DFT results

crystal	case	theory	remark	result
film of orthorhombic W₂C(101) on cubic Ge(111)	-	r2SCAN+rVV10 with HSE06 band edges	this method failed a lab check: a barrier's change between two metals on one substrate	Schottky barrier to the conduction band 0.52 eV; Schottky barrier to the valence band 0.15 eV
Sn on AlN(0001)	-	r2SCAN with HSE06 band edges	this method failed its lab check	Schottky barrier to the conduction band 1.98 eV; Schottky barrier to the valence band 3.63 eV
Al(001) on AlF3(01−12) (rhombohedral trifluoride structure)	-	r2SCAN+rVV10 with HSE06 band edges	-	Schottky barrier to the conduction band 2.22 eV
Si(100) covered by TiGe₂	-	r2SCAN with HSE06 band edges	-	Schottky barrier to the conduction band 0.28 eV; Schottky barrier to the valence band 0.84 eV
film of β-WP₂(010) on rhombohedral CsICl₂(101̄1)	-	r2SCAN+rVV10 with HSE06 band edges	this method failed a lab check: a barrier's change between two metals on one substrate	Schottky barrier to the conduction band 0.44 eV; Schottky barrier to the valence band 2.77 eV
Ge(100) covered by ScB₂	-	r2SCAN with HSE06 band edges	this method failed its lab check	Schottky barrier to the conduction band 0.52 eV; Schottky barrier to the valence band 0.14 eV
film of L12 ScRh₃(100) on tetragonal SrS₂(001)	-	r2SCAN+rVV10 with HSE06 band edges	this method failed a lab check: a barrier's change between two metals on one substrate	Schottky barrier to the conduction band 1.14 eV; Schottky barrier to the valence band 1.23 eV
film of fcc Au(111) on tetragonal PtS(101)	-	r2SCAN+rVV10 with HSE06 band edges	this method failed a lab check: a barrier's change between two metals on one substrate	Schottky barrier to the conduction band 0.705 eV; Schottky barrier to the valence band 0.861 eV
film of tetragonal CuAl₂(110) on hexagonal MoTe₂(0001)	-	r2SCAN+rVV10 with HSE06 band edges	this method failed a lab check: a barrier's change between two metals on one substrate	Schottky barrier to the conduction band 0.29 eV; Schottky barrier to the valence band 0.92 eV
film of monoclinic NbAs₂(101̄) on hexagonal BN(0001)	-	r2SCAN+rVV10 with HSE06 band edges	this method failed a lab check: a barrier's change between two metals on one substrate	Schottky barrier to the conduction band 3.55 eV; Schottky barrier to the valence band 1.97 eV
P4/mmm BaNb4O6(100) on P21/m TiS3(001)	-	r2SCAN+rVV10 with HSE06 band edges	this method failed a lab check: a barrier's change between two metals on one substrate	Schottky barrier to the conduction band 0.136 eV; Schottky barrier to the valence band 0.950 eV
film of fcc Al(110) on tetragonal CdSiAs₂(110), lattice match 2	-	r2SCAN+rVV10 with HSE06 band edges	this method failed a lab check: a barrier's change between two metals on one substrate	Schottky barrier to the conduction band 0.670 eV; Schottky barrier to the valence band 0.784 eV
film of δ-NbN(100) on hexagonal AlN(101̄0)	-	r2SCAN+rVV10 with HSE06 band edges	this method failed a lab check: a barrier's change between two metals on one substrate	Schottky barrier to the conduction band 2.62 eV; Schottky barrier to the valence band 3.02 eV
film of fcc Cu(111) on foordite SnNb₂O₆(001)	-	r2SCAN+rVV10 with HSE06 band edges	this method failed a lab check: a barrier's change between two metals on one substrate	Schottky barrier to the conduction band 0.568 eV; Schottky barrier to the valence band 1.91 eV
film of perovskite Ti₃AlC(100) on cubic CoCr₂O₄(100)	-	r2SCAN+rVV10 with HSE06 band edges	this method failed a lab check: a barrier's change between two metals on one substrate	Schottky barrier to the conduction band 1.58 eV; Schottky barrier to the valence band 2.27 eV
film of hexagonal Nb₂AlC(0001) on columbite CaNb₂O₆(010)	-	r2SCAN+rVV10 with HSE06 band edges	this method failed a lab check: a barrier's change between two metals on one substrate	Schottky barrier to the conduction band 0.925 eV; Schottky barrier to the valence band 4.36 eV
film of fcc Rh(110) on cubic GaP(110)	-	r2SCAN+rVV10 with HSE06 band edges	this method failed a lab check: a barrier's change between two metals on one substrate	Schottky barrier to the conduction band 1.25 eV; Schottky barrier to the valence band 0.958 eV
film of monoclinic MoO₂(010) on cubic AlP(110)	-	r2SCAN+rVV10 with HSE06 band edges	this method failed a lab check: a barrier's change between two metals on one substrate	Schottky barrier to the conduction band 0.865 eV; Schottky barrier to the valence band 1.40 eV
film of hexagonal NbAu₂(101̄0) on trigonal SrMg₂N₂(0001)	-	r2SCAN+rVV10 with HSE06 band edges	this method failed a lab check: a barrier's change between two metals on one substrate	Schottky barrier to the conduction band 0.580 eV; Schottky barrier to the valence band 2.37 eV
Fe(110) on CaF2(111) (fluorite structure)	-	r2SCAN+rVV10 with HSE06 band edges	-	Schottky barrier to the conduction band 3.44 eV
Si(100) covered by Cr₃Si, with segregated Sn	-	r2SCAN with HSE06 band edges	this method failed its lab check	Schottky barrier to the conduction band 0.52 eV; Schottky barrier to the valence band 0.60 eV
P_Ge substitutional impurity at the NiGe(001)∥Ge(001) interface	1.03 × 10¹⁴ atoms per square centimeter	DFT-HSE06	the Fermi level reaches a band edge; an idealized interface; the same calculation in r2SCAN failed its lab check	n-type Schottky barrier Φ_Bn 0.70 eV; p-type Schottky barrier height 0.04 eV
Ir(111)/Al₂SiO₅(001) interface	-	r2SCAN+rVV10 with HSE06 band edges	-	Schottky barrier to the conduction band 4.35 eV
film of α-MoGe₂(100) on hexagonal WSe₂(0001)	-	r2SCAN+rVV10 with HSE06 band edges	this method failed a lab check: a barrier's change between two metals on one substrate	Schottky barrier to the conduction band 1.06 eV; Schottky barrier to the valence band 0.36 eV
amorphous Ho₀.₉Hf₀.₁O₁.₅₅/GaN	-	r2SCAN with hybrid band edges	a learned potential made the glass; this method failed a lab check: barrier for electrons; 4f levels left out	conduction band discontinuity (Ho₀.₉Hf₀.₁O₁.₅₅ minus GaN) 1.096 eV
Ge(110) covered by Nb₄N₅	-	r2SCAN with HSE06 band edges	this method failed its lab check	Schottky barrier to the conduction band 0.62 eV; Schottky barrier to the valence band 0.03 eV
Si(110) covered by Sc₅Si₃, with segregated S	-	r2SCAN with HSE06 band edges	this method failed its lab check	Schottky barrier to the conduction band 0.22 eV; Schottky barrier to the valence band 0.90 eV
film of C15 ScNi₂(100) on orthorhombic ZnSiN₂(100)	-	r2SCAN+rVV10 with HSE06 band edges	this method failed a lab check: a barrier's change between two metals on one substrate	Schottky barrier to the conduction band 2.25 eV; Schottky barrier to the valence band 2.63 eV
Si(110) covered by NbO	-	r2SCAN with HSE06 band edges	this method failed its lab check	Schottky barrier to the conduction band 0.80 eV; Schottky barrier to the valence band 0.32 eV
film of tetragonal TaMoN(001) on cubic AgSbF₆(100)	-	r2SCAN+rVV10 with HSE06 band edges	this method failed a lab check: a barrier's change between two metals on one substrate	Schottky barrier to the conduction band 0.11 eV; Schottky barrier to the valence band 3.22 eV
Ta2Co on AlN(000-1)	-	r2SCAN with HSE06 band edges	this method failed its lab check	Schottky barrier to the conduction band 2.53 eV; Schottky barrier to the valence band 3.08 eV
C2/m Ni3Sn4(001) on I-42m Cu2HgSiTe4(001)	-	r2SCAN+rVV10 with HSE06 band edges	this method failed a lab check: a barrier's change between two metals on one substrate	Schottky barrier to the conduction band 0.168 eV; Schottky barrier to the valence band 0.525 eV